Computed values

According to SevenNet-l3i5 (machine-learned potential), Cr2Pt4NiPd (I4/mmm) has a K0 of 213 GPa.
At the r²SCAN level, Ca2LaPt3 (Cmmm) shows a K0 of 80 GPa.
At the PET-MAD-S 1.6 (machine-learned potential) level, ordered CuS0.5Te0.5 (I-42d) shows a K0 of 78 GPa.
At the r²SCAN level, YAgIn (P-6m2) shows a K0 of 72 GPa.
At the r²SCAN level, Rh2TaIn (I4/mmm) shows a K0 of 222 GPa.
At the r²SCAN level, FeCoAl2 (Imma) shows a K0 of 146 GPa.
According to r²SCAN, W3Ru3Ir2 (Pmmm) has a K0 of 346 GPa.
At the r2SCAN+rVV10 level, Ca8Bi5P (I-4) shows a K0 of 40 GPa.
At the r²SCAN level, PtGaGe (F-43m) shows a K0 of 133 GPa.
At the r²SCAN level, SrOs2P2 (I4/mmm) shows a K0 of 103 GPa.
According to PBEsol, Hf4Pt3Ag (Pm) has a K0 of 174 GPa.
At the r²SCAN level, CaNi4Au8 (I4/mmm) shows a K0 of 117 GPa.
According to r²SCAN, ZrTiAs2 (P63mc) has a K0 of 126 GPa.
According to r2SCAN+rVV10, AlB2-type zirconium diboride (P6/mmm) has a K0 of 246 GPa. When ZrB2 (P6/mmm) is measured, the bulk modulus is 218 GPa.
At the r²SCAN level, HfPd6Sn (P4/mmm) shows a K0 of 178 GPa.
According to MACE-MPA-0 (machine-learned potential), Sc6CuTeSe (P-6) has a K0 of 70 GPa.
According to PBEsol, ZrIrCoAl (F-43m) has a K0 of 199 GPa.
At the r²SCAN level, BaMgIn3 (I-4m2) shows a K0 of 40 GPa.
According to r²SCAN, GeSi2As4 (I-42m) has a K0 of 58 GPa.
According to r²SCAN, ordered W0.5Mo0.5O3 (Amm2) has a K0 of 130 GPa.
At the PBEsol level, LaScS2 (R3m) shows a K0 of 93 GPa.
At the EAM (force field) level, Zr8Pt2CuNi (I4/mmm) shows a K0 of 118 GPa.
According to optB88-vdW, WSTe (P6_3mc) has a K0 of 50 GPa.
At the r2SCAN+rVV10 level, potassium tetrathiomolybdate (K2MoS4) (Pnma) shows a K0 of 20 GPa.